formula  symmetry  theory  result
Ta3VC2  P3m1  PET-MAD-S 1.6 (machine-learned potential)  unit cell volume (6 atoms) 78.67 Å³
Li8 O1 S3  Pm-3m  PBEsol+D3(BJ)  unit cell volume 153.8 Å³; number of formula units Z 1; volume per atom 12.81 Å³
spinel MgTi2S4  Fd-3m  r2SCAN meta-GGA  unit cell volume (56 atoms) 1109 Å³
Ga3 P2 Sb1  Cm  r2SCAN meta-GGA  unit cell volume 549.9 Å³; number of atoms in the cell 24
NaLaO2  I41/amd  r²SCAN+rVV10  unit cell volume 259.7 Å³; number of atoms in the cell 16
ilmenite NaBiO3  R-3  SevenNet-0 (machine-learned potential)  unit cell volume (hexagonal axes, Z = 6) 453.9 Å³
CuAu-ordered CuAlSe2  P-4m2  HSE06 hybrid DFT  unit cell volume 87.48 Å³; number of atoms in the cell 4
Li-Cu-Pb compound Li2CuPb  F-43m  DFT-LDA  unit cell volume (Z = 4) 249.2 Å³; volume per atom 15.57 Å³
zinc-blende CuCl  F-43m  DFT (PBE)  unit cell volume (Z = 4) 159.3 Å³; volume per atom 19.92 Å³
Hf1 La1 Na1 O6 Sn1  R3  SCAN+rVV10  unit cell volume (hexagonal axes) 385.4 Å³; number of formula units Z 3
Ge1 Sn1 Te4  P-3m1  rVV10  unit cell volume 187.0 Å³; number of atoms in the cell 6
Cu2GaAlO4  P-3m1  DFT (PBE)  unit cell volume (8 atoms) 86.43 Å³; volume per atom 10.80 Å³